DFT results

Formula; Space group; Method; Unit cell volume (3 atoms) [Å³]
BaAgBi; P-6m2, hexagonal; DFT-PBEsol; 97.41